First-principles data

| formula | space group | method | result |
|---|---|---|---|
| Co2Bi2Cr2O9 | P21/c | PBE+U | cell volume V 424.5 Å³; number of atoms in the cell 30 |
| CsRbYTlCl6 | F-43m | PBEsol | unit cell volume (Z = 4) 1398 Å³ |
| InB3SbAs3 | P1 | PET-OMat-S (machine-learned potential) | unit-cell volume (16 atoms) 295.5 Å³ |
| Ga3AlN3As | P3m1 | r2SCAN+SOC | volume of the unit cell (Z = 1) 108.4 Å³; volume per atom 13.54 Å³ |